Formula; Space group; Case; Method; v_t (polycrystal) [km s⁻¹]; Debye temperature Θ_D from the average sound velocity [K]; experimental value
K₄IBr₃; Pm3̄m; -; DFT (PBEsol); 1.601; 158.6; -
titanium dioxide(B); -; -; DFT (PBEsol); 4.144; 608.9; TiO2 (rutile, P42/mnm): transverse speed of sound = 5.14 km/s (polycrystal, Hill average from single-crystal data), Debye temperature = 780 K (low-temperature limit)
InBPSb; R3m; -; vdW-DF-C09; 2.910; 342.7; -
HfZrNi₂Sn₂; P4̄m2; -; PET-OMAD-S (machine-learned potential); 2.744; 343.4; -
YAlN₂; P3m1; +2% (0001) biaxial strain; DFT (PBEsol); 3.242; 446.8; -
CsK3I4; Pm-3m; -; PET-OMAD-S (machine-learned potential); 1.216; 112.3; -
SrCa₃; Pm3̄m; -; DFT (PBEsol); 1.930; 182.9; -
AlB₂P₂As; I4̄m2; -; r2SCAN+D4; 5.336; 711.7; -
ZnCdC₂O₆; R3̄; -; PET-OMAD-S (machine-learned potential); 3.001; 460.2; -